At the HSE06 level, rhombohedral cesium strontium chloride in R-3c shows a calculated minimum vertical gap between the valence and conduction bands of 6.66 eV. At the PBE level, cubic Pd4Au3Hg in Im-3m shows a V/N of 17.0 Å3/atom. At the PBE level, hexagonal Ti4SnB4S in P-6m2 shows a net spin moment of 0.00 Bohr magnetons per atom. According to r²SCAN, Na3PO4 in Pnma has a theoretical density of 2.48 g/cm^3, a formation energy with respect to competing phases of 15 meV atom⁻¹ and a cohesive energy per atom of 4.60 eV atom⁻¹. When Na3PO4 (P-421c) is measured, the cohesive energy is 3550.7 kJ/mol, or 4.6 eV per atom (enthalpy of atomisation at 298.15 K). At the PBE level, a 2D form of orthorhombic ordered W0.5Mo0.5Se2 in Pmma (layer count 2) shows a conduction band minimum below the vacuum level of 3.87 eV. According to PBEsol, trigonal Hf2ZrCN2 in P3m1 has a V/N of 11.9 Å3/atom. According to vdW-DF-C09, tetragonal In2GaP2As in I-4m2 has a V/N of 25.0 Å3/atom. At the r²SCAN+rVV10 level, CdAl2GeAs4 in I-42m shows a V/N of 23.7 Å3/atom.